Calculated properties

| Formula | Space group | System | Method | Mean atomic volume [Å^3/atom] |
|---|---|---|---|---|
| Ba$_4$Pd$_4$Te$_3$Se | Imm2 | biaxially strained by +2% in the (010) plane | PET-OMat-S (machine-learned potential) | 29.8 |
| K16PdTi15S40 | P1 | - | r2SCANh | 24.8 |
| PtSnO4(CO2) | Pmn21 | no spin | r2SCAN+rVV10 | 12.0 |
| CsRb$_2$KH$_4$ | P4/mmm | biaxially strained by -4.5% in the (001) plane | DFT-HSE06 | 25.9 |
| Cd$_2$HgZnSe$_4$ | Pmm2 | - | DFT-r2SCAN | 27.3 |
| SrCe$_2$N$_3$ | P6$_3$/mmc | - | DFT-r2SCAN | 17.0 |
| RhCo$_3$N | Pm$\bar{3}$m | - | DFT-r2SCAN | 10.7 |
| La$_2$Fe$_4$Ge$_3$Si | Amm2 | - | DFT-r2SCAN | 18.1 |